Crystal; Symmetry; System; Functional; Remark; Result
HgCo(SeCN)₄; I4̄; -; r²SCAN; -; "magnitude of m_s(Co) with SOC 2.39 Bohr magnetons; spin contribution to the total magnetic moment with SOC 3.00 μB per formula unit"
Cs₃Np₂ZrSe₆ (cesium neptunium zirconium selenide); C2/m; -; r2SCAN+rVV10; -; net magnetization 0.00 Bohr magnetons per atom
Nb-W-Mo compound Nb₂W₃Mo₄; P3̄m1; -; r²SCAN; -; "C11 424 GPa; C12 179 GPa; C13 204 GPa; C33 382 GPa; C44 142 GPa; C14 -26.1 GPa"
Rb₂HgSnTe₄ (rubidium mercury tin telluride); I4̄2m; at 300 K; r2SCAN+rVV10; -; "κ_L 0.68 W/mK; κ_lat without phonon-isotope scattering 0.68 W/mK; lattice thermal conductivity including grain-boundary scattering (100 nm grains) 0.53 W/mK; thermal diffusivity α (lattice only) 0.59 mm²/s; isochoric heat capacity Cv 1.14 MJ/(m³ K); heat-capacity-weighted relative anharmonic linewidth (% of phonon frequency) 3.7"
V5W4Al; P4/mmm; -; r²SCAN; -; "reflectance (λ = 450 nm) 53 %; reflectance (λ = 550 nm) 55 %; reflectance (λ = 633 nm) 58 %; reflectance (λ = 650 nm) 59 %"
ScZrCoGe2; C2/m; neutral Zr interstitial, 30-atom cell, from the pure elements; HSE; doubtful: it includes the strain energy of another functional's geometry; E_f 4.27 eV
PO2F; P212121; -; r2SCAN+rVV10; -; "vibrational free energy at 50 K 97 meV/atom; vibrational free energy at 100 K 95 meV/atom; vibrational free energy at 200 K 85 meV/atom; vibrational free energy at 298 K 69 meV/atom; vibrational free energy at 1000 K -164 meV/atom"
CaPdZn₂Ge (calcium palladium zinc germanide); Imm2; -; r²SCAN; -; "imaginary part of the interband dielectric function at 3 eV 7.5; imaginary part of the interband dielectric function at 5 eV 6.4"
P-62m NaO(0001) on Fm-3m HfO2(111); -; -; r2SCAN+rVV10; -; "work of separation W_sep 0.937 J/m^2; minimum distance across the interface d_min 1.96 Å; interface dipole Δ -2.82 eV"
NdAu₂Si₂ (neodymium gold silicide); I4/mmm; -; r²SCAN; -; "Nd 5d projected DOS at the Fermi level (states/eV per Nd atom) 0.39; Au 5d projected DOS at the Fermi level (states/eV per Au atom) 0.077; Si 3p projected DOS at the Fermi level (states/eV per Si atom) 0.22"
NiIr2InB; P4/mmm; -; r²SCAN; -; mean atomic volume 13.4 A^3/atom
Li₂V(CO₃)₂; P2₁/c; -; r2SCAN+U shifted to the HSE06 gap; -; "refractive index n_b at 589 nm 1.60; n(589 nm) at 12° from c 1.72; n (λ = 589 nm, E at 17° to a) 1.77"
Ni2Ge; P63/mmc; +0.5% biaxial strain in the (11-20) plane; HSE; -; lowest optical-branch frequency at the BZ center (negative for an imaginary mode) 95.35 cm⁻¹
rock-salt KF(100)/orthorhombic As₂O₅(100) heterojunction; -; -; r2SCAN+rVV10 with HSE06 band edges; -; "valence band offset E_v(film) − E_v(substrate) -0.848 eV; conduction band offset E_c(film) − E_c(substrate) 3.76 eV"
Mg-Zn-In compound Mg₈ZnIn₂; Immm; -; r²SCAN; -; "G-modulus 19.6 GPa; Young's modulus of elasticity 51.2 GPa; lateral contraction ratio ν 0.31; ρ 3.38 g/cm³; incompressibility K 43.9 GPa; A_U 0.99"
BaIn2Ge2; P-3m1; -; r²SCAN; -; "ħω_p (intraband, unscreened) 1.69 eV; smallest principal Drude plasma energy ħω_p 1.13 eV; lowest bulk plasmon energy 11.76 eV; opaque-surface solar absorptance α_sol 52 %; T_vis of a 10 nm film 21 %; width of the photon-energy range with hyperbolic dispersion 0.00 eV"
amorphous WO3; -; Nb on W's site, mean over sites; HSE; "this method failed its lab check; a learned potential made the glass; the carrier often lies away from the defect"; "trap level E_t − E_v (2-/1-) 3.48 eV; trap depth E_c − E_t (2-/1-) 0.28 eV; trap level E_t − E_v (3-/2-) 3.62 eV; trap depth E_c − E_t (3-/2-) 0.14 eV; trap level E_t − E_v (3-/1-) 3.55 eV; trap depth E_c − E_t (3-/1-) 0.21 eV"
C₁₄H₁₅FN₂O₂S; P1̄; -; r2SCAN+rVV10; -; "minimum H–N interatomic distance 1.02 Å; minimum C–H interatomic distance 1.08 Å; minimum C–O interatomic distance 1.22 Å; minimum C–N interatomic distance 1.33 Å; minimum C–F interatomic distance 1.35 Å; nearest-neighbour spacing d(C–C) 1.36 Å"
Na₄Np₃PuS₈ (sodium neptunium plutonium sulfide); R3̄m; -; r²SCAN; -; "energy above the convex hull 0.0 meV/atom; cohesive energy E_c 4.70 eV/atom; ρ 5.63 g/cm³; formation energy with SOC -1.896 eV/atom"
C; Fd-3m; interstitial C; r2SCAN with HSE06 band edges; -; "trap level E_t − E_v (0/1+) 1.90 eV; trap depth E_c − E_t (0/1+) 3.40 eV; trap level E_t − E_v (1-/0) 3.46 eV; trap depth E_c − E_t (1-/0) 1.85 eV; trap depth E_c − E_t (2-/1-) 0.06 eV"
K2Ag2SeTe; P-6m2; -; DFT-LDA; -; formation energy from the elements -0.64 eV/atom
film of hexagonal AlB₂(0001) on rhombohedral MgPdF₆(011̄2); -; -; r2SCAN+rVV10; -; minimum distance across the interface d_min 1.67 Å
Ta2Nb2Si2C3; P63/mmc; -; r²SCAN; -; net magnetization 0.00 Bohr magnetons per atom
CuInHfS4; Imma; -; r²SCAN; -; "occupation n_3d per Cu atom 9.7; mean energy of the filled copper 3d states measured from the valence band edge -1.42 eV; occupation n_5s per In atom 0.9; mean energy of the filled indium 5s states measured from the valence band edge -6.78 eV; occupation n_5p per In atom 1.5; occupation n_5d per Hf atom 2.5"